Simulation summary

Task: estimate the r2SCAN result for Ir7Mg4As6 (space group Im-3m).
Answer: interband part of Im ε(ω) at a photon energy of 0.5 eV 32, interband part of Im ε(ω) at a photon energy of 0.75 eV 24, interband part of Im ε(ω) at a photon energy of 1 eV 16, interband part of Im ε(ω) at a photon energy of 1.25 eV 8.1, interband part of Im ε(ω) at a photon energy of 1.5 eV 12 and interband part of Im ε(ω) at a photon energy of 2 eV 22

Q: What does r2SCAN give for SrNiRuB2 (space group I-4m2)?
A: The Sr-site Vzz is -9.67 ×10²¹ V/m², the EFG asymmetry parameter η at the Sr site is 0.00, the Sr NQCC (absolute value) is 71.3 MHz, the highest Sr NQR frequency is 11.9 MHz, the Ni-site Vzz is 1.79 ×10²¹ V/m² and the EFG asymmetry parameter η at the Ni site is 0.00.

Q: What does r2SCAN give for Cd4GeSTe4 (space group I4mm)?
A: The E_form is -0.38 eV atom⁻¹.

Task: estimate the r²SCAN+U result for CoMgBi2O6 (space group P21/c).
Answer: Bi-site Vzz -12.6 ×10²¹ V/m², EFG asymmetry parameter η at the Bi site 0.34, Bi NQCC (absolute value) 128 MHz, highest Bi NQR frequency 21.2 MHz, Mg-site Vzz 0.45 ×10²¹ V/m² and EFG asymmetry parameter η at the Mg site 0.78